Simulation summary

r2SCAN meta-GGA run on Sr2AgIn12 in P4/nbm finished: average Bader volume per Sr atom = 22.3 Å^3, average Bader volume per Ag atom = 22.3 Å^3, average Bader volume per In atom = 29.0 Å^3
r2SCAN meta-GGA run on C2Hf4NZn in R-3m, #166 finished: average Bader volume per Hf atom = 12.4 Å^3, average Bader volume per Zn atom = 21.8 Å^3, average Bader volume per C atom = 13.6 Å^3, average Bader volume per N atom = 12.7 Å^3
r2SCAN meta-GGA run on Ag3Ga2Zn4 in P3m1, #156 finished: average Bader volume per Ag atom = 17.4 Å^3, average Bader volume per Zn atom = 14.8 Å^3, average Bader volume per Ga atom = 16.8 Å^3
r2SCAN meta-GGA run on Ni6ZnAl in P-6m2 finished: average Bader volume per Ni atom = 12.1 Å^3, average Bader volume per Zn atom = 10.4 Å^3, average Bader volume per Al atom = 5.2 Å^3
r2SCAN+U run on Br5CeCsLi in C2/c, #15 finished: average Bader volume per Cs atom = 40.7 Å^3, average Bader volume per Li atom = 4.1 Å^3, average Bader volume per Ce atom = 21.1 Å^3, average Bader volume per Br atom = 45.8 Å^3
r2SCAN meta-GGA run on PrCo2P2 in I4/mmm finished: average Bader volume per Pr atom = 19.1 Å^3, average Bader volume per Co atom = 11.3 Å^3, average Bader volume per P atom = 17.6 Å^3
r2SCAN meta-GGA run on Ag2O7Ru2 in C2/m, #12 finished: average Bader volume per Ag atom = 18.2 Å^3, average Bader volume per Ru atom = 11.8 Å^3, average Bader volume per O atom = 15.4 Å^3
r2SCAN+U+rVV10 run on Ag6Cl8Cu in P-1, #2 finished: average Bader volume per Ag atom = 19.1 Å^3, average Bader volume per Cu atom = 11.4 Å^3, average Bader volume per Cl atom = 25.0 Å^3